Computed values

We ran r2SCAN+U+rVV10 on C7H10CoN2O11 [P-1] and found that its shear modulus is 12.0 GPa, its Young's modulus is 31.2 GPa, its ν is 0.30, its density ρ is 2.11 g/cm3, its bulk modulus (K) is 23.5 GPa and its universal anisotropy index A^U is 4.1.
When MoTeS [R3m, No. 160] is calculated with r2SCAN+rVV10, the shear modulus is 33.5 GPa, the Young's modulus is 82.6 GPa, the ν is 0.23, the density ρ is 6.60 g/cm3, the bulk modulus (K) is 41.2 GPa and the universal anisotropy index A^U is 3.4.
We ran r²SCAN on Fe₂Co₄Ge₂C [I4/mmm, No. 139] and found that its shear modulus is 81.8 GPa, its Young's modulus is 214 GPa, its ν is 0.31, its density ρ is 8.43 g/cm3, its bulk modulus (K) is 187 GPa and its universal anisotropy index A^U is 0.17.
When Mg3Ni4P4 [Immm] is calculated with r²SCAN, the shear modulus is 69.0 GPa, the Young's modulus is 178 GPa, the ν is 0.29, the density ρ is 4.95 g/cm3, the bulk modulus (K) is 138 GPa and the universal anisotropy index A^U is 0.39.
When potassium pentavanadate [P1̄, No. 2] is calculated with r2SCAN+rVV10, the shear modulus is 10 GPa and the Young's modulus is 25 GPa.
We ran r²SCAN on indium monoxide [I4/mmm, No. 139] and found that its shear modulus is 27.4 GPa, its Young's modulus is 75.0 GPa, its ν is 0.37, its density ρ is 5.97 g/cm3, its bulk modulus (K) is 96.3 GPa and its universal anisotropy index A^U is 6.7.
We ran r²SCAN on Sr₂Ti₆O₁₁N₂ [Cm, No. 8] and found that its shear modulus is 63.6 GPa, its Young's modulus is 166 GPa, its ν is 0.31, its density ρ is 4.22 g/cm3, its bulk modulus (K) is 139 GPa and its universal anisotropy index A^U is 0.51.
When VPtGa [P21/m] is calculated with r²SCAN, the shear modulus is 46.8 GPa, the Young's modulus is 128 GPa, the ν is 0.37, the density ρ is 12 g/cm3, the bulk modulus (K) is 154 GPa and the universal anisotropy index A^U is 11.
We ran r²SCAN on MgIr₂Zn₆ [R3̄m, No. 166] and found that its shear modulus is 65.0 GPa, its Young's modulus is 170 GPa, its ν is 0.31, its density ρ is 10.6 g/cm3, its bulk modulus (K) is 148 GPa and its universal anisotropy index A^U is 0.44.
When Y3Mg2Ir2PtZn [Amm2] is calculated with r²SCAN, the shear modulus is 35.9 GPa, the Young's modulus is 96.5 GPa, the ν is 0.34, the density ρ is 8.81 g/cm3, the bulk modulus (K) is 103 GPa and the universal anisotropy index A^U is 0.55.
We ran r2SCAN+rVV10 on barium thioaluminate [I422, No. 97] and found that its shear modulus is 23.2 GPa, its Young's modulus is 58.1 GPa, its ν is 0.25, its density ρ is 3.01 g/cm3, its bulk modulus (K) is 37.6 GPa and its universal anisotropy index A^U is 0.56.